Computed values

Task: estimate the r²SCAN result for isokite (CaMg(PO4)F).
Answer: electron Frohlich coupling 3.67, electron polaron binding 200 meV, electron polaron mass 1.2 m_e and mean longitudinal polar phonon 51 meV

Q: What does r²SCAN+rVV10 and r²SCAN give for Ba3Te2Se (P-3m1, No. 164)?
A: The electron Frohlich coupling is 1.84, the electron polaron binding is 35 meV, the electron polaron mass is 0.57 m_e, the hole Frohlich coupling is 2.20, the hole polaron binding is 43 meV and the hole polaron mass is 1.0 m_e.